{"formula": "V2Ru5As", "sg": "#55", "xc": "r²SCAN", "permittivity at 633 nm (ε1)": 15, "permittivity at 633 nm (ε2)": 52}
{"formula": "Y3Mg3Pt2Cu", "sg": "#189", "xc": "r²SCAN", "permittivity at 633 nm (ε1)": -7.2, "permittivity at 633 nm (ε2)": 20}